Calculated properties

Ca3GaAlSi2 (space group Imm2, No. 44) by r2SCAN meta-GGA => E above hull 0.0 meV/atom, cohesive energy of the solid 3.70 eV per atom, total density of states (TDOS) at E_F 0.24 per eV per atom, unrenormalized Sommerfeld coefficient γ_0 3.99 mJ/(mol K²), crystallographic density D_x 2.70 g/cc
Mn2Al3Si (space group Fd-3m, No. 227) by r2SCAN meta-GGA => E above hull 57 meV/atom, cohesive energy of the solid 3.89 eV per atom, total density of states (TDOS) at E_F 0.30 per eV per atom, unrenormalized Sommerfeld coefficient γ_0 4.26 mJ/(mol K²), crystallographic density D_x 4.39 g/cc
Sc14MgHf (space group P4/mmm, No. 123) by r2SCAN meta-GGA => E above hull 82 meV/atom, cohesive energy of the solid 3.95 eV per atom, total density of states (TDOS) at E_F 1.11 per eV per atom, unrenormalized Sommerfeld coefficient γ_0 41.8 mJ/(mol K²), crystallographic density D_x 3.47 g/cc, formation energy per atom including spin-orbit coupling 0.075 eV per atom
MgAl4 (space group I4/m, No. 87) by r2SCAN meta-GGA => E above hull 30 meV/atom, cohesive energy of the solid 3.19 eV per atom, total density of states (TDOS) at E_F 0.36 per eV per atom, unrenormalized Sommerfeld coefficient γ_0 4.30 mJ/(mol K²), crystallographic density D_x 2.58 g/cc
CaSc3Pd4 (space group R-3m, No. 166) by r2SCAN meta-GGA => E above hull 33 meV/atom, cohesive energy of the solid 4.65 eV per atom, total density of states (TDOS) at E_F 0.54 per eV per atom, unrenormalized Sommerfeld coefficient γ_0 10.24 mJ/(mol K²), crystallographic density D_x 6.63 g/cc
Y5Ir4Ge10 (space group P4/mbm, No. 127) by r2SCAN meta-GGA => E above hull 4 meV/atom, cohesive energy of the solid 5.47 eV per atom, total density of states (TDOS) at E_F 0.35 per eV per atom, unrenormalized Sommerfeld coefficient γ_0 15.4 mJ/(mol K²), crystallographic density D_x 8.86 g/cc, formation energy per atom including spin-orbit coupling -0.837 eV per atom
Li3Cu4SnO8 (space group C2/m, No. 12) by r2SCAN meta-GGA => E above hull 53 meV/atom, cohesive energy of the solid 4.22 eV per atom, total density of states (TDOS) at E_F 0.11 per eV per atom, unrenormalized Sommerfeld coefficient γ_0 4.3 mJ/(mol K²), crystallographic density D_x 5.58 g/cc, formation energy per atom including spin-orbit coupling -1.328 eV per atom
Sc2MgTi (space group P4/mmm) by r2SCAN meta-GGA => E above hull 15 meV/atom, cohesive energy of the solid 3.62 eV per atom, total density of states (TDOS) at E_F 0.33 per eV per atom, unrenormalized Sommerfeld coefficient γ_0 3.08 mJ/(mol K²), crystallographic density D_x 3.00 g/cc
CaLaMg2Co (space group P4/mmm) by r2SCAN meta-GGA => E above hull 122 meV/atom, cohesive energy of the solid 2.82 eV per atom, total density of states (TDOS) at E_F 0.54 per eV per atom, unrenormalized Sommerfeld coefficient γ_0 6.35 mJ/(mol K²), crystallographic density D_x 3.49 g/cc
Sr2YPd3Sb4 (space group P-4m2, No. 115) by r²SCAN+rVV10 => E above hull 97 meV/atom, cohesive energy of the solid 4.20 eV per atom, total density of states (TDOS) at E_F 0.50 per eV per atom, unrenormalized Sommerfeld coefficient γ_0 11.8 mJ/(mol K²), crystallographic density D_x 7.07 g/cc, formation energy per atom including spin-orbit coupling -0.918 eV per atom
Mg3Au4 (space group I4/mmm) by r2SCAN meta-GGA => E above hull 8 meV/atom, cohesive energy of the solid 3.24 eV per atom, total density of states (TDOS) at E_F 0.27 per eV per atom, unrenormalized Sommerfeld coefficient γ_0 4.41 mJ/(mol K²), crystallographic density D_x 11.67 g/cc, formation energy per atom including spin-orbit coupling -0.549 eV per atom
AgHg2GaSe4 (space group I-42m, No. 121) by r²SCAN+rVV10 => E above hull 14 meV/atom, cohesive energy of the solid 2.68 eV per atom, total density of states (TDOS) at E_F 0.002 per eV per atom, unrenormalized Sommerfeld coefficient γ_0 0.032 mJ/(mol K²), crystallographic density D_x 6.96 g/cc, formation energy per atom including spin-orbit coupling -0.375 eV per atom
PtIn6Ge2 (space group P-62m, No. 189) by r2SCAN meta-GGA => E above hull 107 meV/atom, cohesive energy of the solid 3.19 eV per atom, total density of states (TDOS) at E_F 0.40 per eV per atom, unrenormalized Sommerfeld coefficient γ_0 8.55 mJ/(mol K²), crystallographic density D_x 8.40 g/cc, formation energy per atom including spin-orbit coupling -0.095 eV per atom
Sr2Ir2O7 (space group Imma, No. 74) by r2SCAN meta-GGA => E above hull 0.0 meV/atom, cohesive energy of the solid 5.20 eV per atom, total density of states (TDOS) at E_F 0.40 per eV per atom, unrenormalized Sommerfeld coefficient γ_0 10.3 mJ/(mol K²), crystallographic density D_x 7.80 g/cc, formation energy per atom including spin-orbit coupling -1.797 eV per atom
CsPaPt2Sb2 (space group P-3m1) by r²SCAN+rVV10 => E above hull 9 meV/atom, cohesive energy of the solid 5.08 eV per atom, total density of states (TDOS) at E_F 0.55 per eV per atom, unrenormalized Sommerfeld coefficient γ_0 7.80 mJ/(mol K²), crystallographic density D_x 9.63 g/cc, formation energy per atom including spin-orbit coupling -0.841 eV per atom
ordered YNiGe0.5Si0.5 (space group P-6m2, No. 187) by r2SCAN meta-GGA => E above hull 33 meV/atom, cohesive energy of the solid 5.15 eV per atom, total density of states (TDOS) at E_F 0.79 per eV per atom, unrenormalized Sommerfeld coefficient γ_0 5.61 mJ/(mol K²), crystallographic density D_x 5.95 g/cc
Ca2CrPt7P3 (space group I-4m2) by r2SCAN meta-GGA => E above hull 0.0 meV/atom, cohesive energy of the solid 5.33 eV per atom, total density of states (TDOS) at E_F 0.37 per eV per atom, unrenormalized Sommerfeld coefficient γ_0 11.3 mJ/(mol K²), crystallographic density D_x 12.15 g/cc, formation energy per atom including spin-orbit coupling -0.874 eV per atom
Ta3H2 (space group C2/m, No. 12) by r2SCAN meta-GGA => E above hull 12 meV/atom, cohesive energy of the solid 5.91 eV per atom, total density of states (TDOS) at E_F 0.38 per eV per atom, unrenormalized Sommerfeld coefficient γ_0 4.45 mJ/(mol K²), crystallographic density D_x 15.36 g/cc, formation energy per atom including spin-orbit coupling -0.204 eV per atom
BaNi2As4 (space group I4/mmm, No. 139) by r2SCAN meta-GGA => E above hull 61 meV/atom, cohesive energy of the solid 3.80 eV per atom, total density of states (TDOS) at E_F 0.39 per eV per atom, unrenormalized Sommerfeld coefficient γ_0 6.44 mJ/(mol K²), crystallographic density D_x 6.24 g/cc
U4PSe3 (space group P2/m, No. 10) by r2SCAN meta-GGA => E above hull 0.0 meV/atom, cohesive energy of the solid 5.56 eV per atom, total density of states (TDOS) at E_F 0.54 per eV per atom, unrenormalized Sommerfeld coefficient γ_0 10.16 mJ/(mol K²), crystallographic density D_x 10.28 g/cc, formation energy per atom including spin-orbit coupling -1.431 eV per atom
AgSn5As4 (space group I4/mmm, No. 139) by r2SCAN meta-GGA => E above hull 77 meV/atom, cohesive energy of the solid 3.05 eV per atom, total density of states (TDOS) at E_F 0.38 per eV per atom, unrenormalized Sommerfeld coefficient γ_0 8.9 mJ/(mol K²), crystallographic density D_x 6.96 g/cc, formation energy per atom including spin-orbit coupling 0.020 eV per atom
LaCuSn (space group F-43m, No. 216) by r2SCAN meta-GGA => E above hull 10 meV/atom, cohesive energy of the solid 4.35 eV per atom, total density of states (TDOS) at E_F 0.07 per eV per atom, unrenormalized Sommerfeld coefficient γ_0 0.45 mJ/(mol K²), crystallographic density D_x 7.00 g/cc, formation energy per atom including spin-orbit coupling -0.659 eV per atom
Th6CoTl2 (space group P-62m, No. 189) by r2SCAN meta-GGA => E above hull 0.0 meV/atom, cohesive energy of the solid 5.12 eV per atom, total density of states (TDOS) at E_F 1.06 per eV per atom, unrenormalized Sommerfeld coefficient γ_0 22.41 mJ/(mol K²), crystallographic density D_x 11.98 g/cc, formation energy per atom including spin-orbit coupling -0.207 eV per atom
HfFePtAl (space group F-43m, No. 216) by r2SCAN meta-GGA => E above hull 114 meV/atom, cohesive energy of the solid 5.80 eV per atom, total density of states (TDOS) at E_F 0.34 per eV per atom, unrenormalized Sommerfeld coefficient γ_0 3.20 mJ/(mol K²), crystallographic density D_x 12.41 g/cc, formation energy per atom including spin-orbit coupling -0.727 eV per atom
CaCo4Sn2Ge4 (space group I-42m, No. 121) by r2SCAN meta-GGA => E above hull 34 meV/atom, cohesive energy of the solid 4.10 eV per atom, total density of states (TDOS) at E_F 0.38 per eV per atom, unrenormalized Sommerfeld coefficient γ_0 9.8 mJ/(mol K²), crystallographic density D_x 7.45 g/cc, formation energy per atom including spin-orbit coupling -0.191 eV per atom
BaLa(BO3)2 (space group R-3) by r2SCAN meta-GGA => E above hull 126 meV/atom, cohesive energy of the solid 6.43 eV per atom, total density of states (TDOS) at E_F 0.64 per eV per atom, unrenormalized Sommerfeld coefficient γ_0 15.0 mJ/(mol K²), crystallographic density D_x 4.18 g/cc
Ba2PaO4 (space group Pbam, No. 55) by r2SCAN meta-GGA => E above hull 0.0 meV/atom, cohesive energy of the solid 6.45 eV per atom, total density of states (TDOS) at E_F 0.06 per eV per atom, unrenormalized Sommerfeld coefficient γ_0 0.98 mJ/(mol K²), crystallographic density D_x 7.25 g/cc, formation energy per atom including spin-orbit coupling -3.347 eV per atom
Ca3Ag2Sn (space group P4/mmm) by r2SCAN meta-GGA => E above hull 90 meV/atom, cohesive energy of the solid 2.97 eV per atom, total density of states (TDOS) at E_F 0.51 per eV per atom, unrenormalized Sommerfeld coefficient γ_0 7.14 mJ/(mol K²), crystallographic density D_x 4.84 g/cc, formation energy per atom including spin-orbit coupling -0.433 eV per atom
K2PuZrTe4 (space group P2/m) by r²SCAN+rVV10 => E above hull 16 meV/atom, cohesive energy of the solid 4.00 eV per atom, total density of states (TDOS) at E_F 0.47 per eV per atom, unrenormalized Sommerfeld coefficient γ_0 8.80 mJ/(mol K²), crystallographic density D_x 5.67 g/cc, formation energy per atom including spin-orbit coupling -1.285 eV per atom
Ti3PdC2 (space group P6_3/mmc, No. 194) by r2SCAN meta-GGA => E above hull 25 meV/atom, cohesive energy of the solid 6.43 eV per atom, total density of states (TDOS) at E_F 0.73 per eV per atom, unrenormalized Sommerfeld coefficient γ_0 10.38 mJ/(mol K²), crystallographic density D_x 6.24 g/cc
HfCuGaAl (space group Pmmm, No. 47) by r2SCAN meta-GGA => E above hull 53 meV/atom, cohesive energy of the solid 4.57 eV per atom, total density of states (TDOS) at E_F 0.30 per eV per atom, unrenormalized Sommerfeld coefficient γ_0 2.80 mJ/(mol K²), crystallographic density D_x 8.96 g/cc, formation energy per atom including spin-orbit coupling -0.398 eV per atom
ordered Hf0.5Ti0.5Pd2 (space group C2/m, No. 12) by r2SCAN meta-GGA => E above hull 52 meV/atom, cohesive energy of the solid 5.29 eV per atom, total density of states (TDOS) at E_F 0.50 per eV per atom, unrenormalized Sommerfeld coefficient γ_0 3.54 mJ/(mol K²), crystallographic density D_x 11.27 g/cc, formation energy per atom including spin-orbit coupling -0.720 eV per atom